Calculated properties

Sc4Ni2ZnGa intermetallic in #166 was studied in r2SCAN meta-GGA, where its shear modulus equals 46.1 GPa, its Young's modulus equals 120 GPa, its Poisson ratio equals 0.30, its density equals 5.25 g/cm³, its hydrostatic bulk modulus equals 99.9 GPa and its universal anisotropy index equals 0.28.